Simulation summary

| crystal | space group | functional | result |
|---|---|---|---|
| LaHfCu<sub>10</sub> | Pmmm | DFT (r2SCAN) | energy above hull 54 meV/atom; cohesive energy 4.19 eV/atom; states at Fermi level 0.60 per eV per atom; unenhanced Sommerfeld coefficient 17.0 mJ/(mol K²); density 9.11 g/cm³; formation energy with spin-orbit coupling -0.083 eV/atom |
| In<sub>2</sub>IrO<sub>5</sub> | C2/m | PET-OMat, harmonic, on a structure that the potential relaxed and DFT didn't | ratio of the lowest phonon gap's upper edge to its lower (1 if there is no gap) by a learned potential 1; zero-point energy by a learned potential 63.1 meV per atom; vibrational entropy at 298 K by a learned potential 172.0 J/(mol K) |